With DFT (r2SCAN), we obtain for ordered LaMg0.5Zn1.5Pt (Cm) an E_above_hull of 24 meV/atom, a crystal binding energy relative to isolated atoms of 3.94 eV atom⁻¹, a N(EF) of 0.42 per eV per atom, a band-structure Sommerfeld coefficient γ_band of 3.96 mJ/(mol K²), a calculated density of 8.82 g/cm3 and a ΔHf (incl. SOC) of -0.751 eV atom⁻¹.